Within r2SCAN+rVV10, monoclinic MnSb2S4 is found to have a centroid of the Mn-projected phonon DOS of 136 cm⁻¹, a centroid of the Sb-projected phonon DOS of 107 cm⁻¹ and a centroid of the S-projected phonon DOS of 214 cm⁻¹.
Within r2SCAN+rVV10, C6H6AgClO4 (Cmcm) is found to have a centroid of the Ag-projected phonon DOS of 63 cm⁻¹, a centroid of the H-projected phonon DOS of 1673 cm⁻¹, a centroid of the C-projected phonon DOS of 824 cm⁻¹, a centroid of the O-projected phonon DOS of 465 cm⁻¹ and a centroid of the Cl-projected phonon DOS of 635 cm⁻¹.